At the HSE06 level, SrPd5 (F-43m) shows a unit cell volume (24 atoms) of 434.3 Å³.
At the r2SCAN+rVV10 level, MgYPt2Al2 (P-3m1) shows a unit-cell volume of 108.2 Å³ and a number of atoms in the cell of 6.
According to r2SCAN, ThAg2P2 (P-3m1) has a cell volume V of 105.3 Å³, a number of formula units Z of 1 and a volume per atom of 21.07 Å³.
According to r2SCAN, inverse spinel zinc orthostannate (Imma) has a unit cell volume (Z = 4) of 324.3 Å³ and a volume per atom of 11.58 Å³.